{"formula": "InTiZnGa", "sg": "Pmmm", "xc": "r2SCAN+D3(BJ)-ATM", "unit cell volume (4 atoms) [Å³]": 66.01, "volume per atom [Å³]": 16.50}
{"formula": "Sn₂Ni₂VY", "sg": "R3m, No. 160", "xc": "MACE-MPA-0 (machine-learned potential)", "unit cell volume (hexagonal axes, Z = 3) [Å³]": 350.7}
{"formula": "Cd4SSe2Te", "sg": "Pmm2", "xc": "Stillinger-Weber (force field)", "unit cell volume [Å³]": 227.2, "number of formula units Z": 1, "volume per atom [Å³]": 28.39}
{"formula": "HgCa₂Ge", "sg": "Fm-3m, No. 225", "xc": "TPSS", "volume of the conventional unit cell [Å³]": 408.5, "number of formula units Z": 4}